| crystal | symmetry | method | result |
|---|---|---|---|
| ThFe2 | Fd-3m, no. 227 | MACE-MPA-0 (machine-learned potential) | volume of the unit cell 402.3 Å³; number of formula units Z 8; volume per atom 16.76 Å³ |
| Zn4P2S | P4/mmm, no. 123 | PET-MAD-S 1.6 (machine-learned potential) | volume of the unit cell (Z = 1) 125.0 Å³; volume per atom 17.85 Å³ |
| CoNi3H4 | Pm-3m, no. 221 | r²SCAN | volume of the unit cell (8 atoms) 51.12 Å³ |
| RbLuS2 | R-3m, no. 166 | r²SCAN | volume of the unit cell (hexagonal axes) 314.4 Å³; number of atoms in the cell 12 |
| B2 NbRu | Pm-3m | r²SCAN | volume of the unit cell (Z = 1) 31.66 Å³ |
| Zn6InSn | P-6m2, no. 187 | r²SCAN | volume of the unit cell 141.3 Å³; number of atoms in the cell 8; volume per atom 17.66 Å³ |
| wurtzite gallium arsenide | - | SCAN | volume of the unit cell 90.76 Å³; number of atoms in the cell 4 |
| K2LuGaO4 | P2/m | optB88-vdW | volume of the unit cell 112.6 Å³; number of atoms in the cell 8 |